Simulation summary

crystal	space group	theory	result
C14H13AgN2O10	P-1, #2	r2SCAN+rVV10	ΔE$_{hull}$ 177 meV per atom; cohesive energy per atom 5.04 eV/atom; volumetric mass density 2.09 g/cm³
Ru$_{2}$SrO$_{6}$	#193	r²SCAN	ΔE$_{hull}$ 0.0 meV per atom; cohesive energy per atom 5.16 eV/atom; volumetric mass density 5.16 g/cm³
KP15	P-1	r2SCAN+rVV10	ΔE$_{hull}$ 0.0 meV per atom; cohesive energy per atom 3.51 eV/atom; volumetric mass density 2.29 g/cm³
HfZrIr2As2	Pm	r²SCAN	ΔE$_{hull}$ 0.0 meV per atom; cohesive energy per atom 6.37 eV/atom; volumetric mass density 11.7 g/cm³; formation energy with SOC -1.023 eV/atom
AlSb$_{2}$S$_{4}$Br	#12	r2SCAN+rVV10	ΔE$_{hull}$ 28 meV per atom; cohesive energy per atom 3.56 eV/atom; volumetric mass density 4.31 g/cm³; formation energy with SOC -0.659 eV/atom
Ag(C2H6N2S)(CN)	P-1	r2SCAN+rVV10	ΔE$_{hull}$ 170 meV per atom; cohesive energy per atom 4.20 eV/atom; volumetric mass density 2.39 g/cm³
CHAgO$_{2}$	#56	r2SCAN+rVV10	ΔE$_{hull}$ 232 meV per atom; cohesive energy per atom 4.49 eV/atom; volumetric mass density 4.46 g/cm³
MnMgBiO$_{6}$	#2	r²SCAN	ΔE$_{hull}$ 193 meV per atom; cohesive energy per atom 4.24 eV/atom; volumetric mass density 6.31 g/cm³; formation energy with SOC -1.493 eV/atom